First-principles data

Compound	Symmetry	Theory	Cell volume V (Z = 2) [Å³]
KS8	I4/mmm	HISS	558.3